LDA predicts that WIrRhAl (No. 139) has a volume of the unit cell of 219.7 Å³ and a number of atoms in the cell of 16.
r²SCAN gives Zr$_{9}$Pt$_{11}$ (No. 87) a unit cell volume (Z = 2) of 741.6 Å³.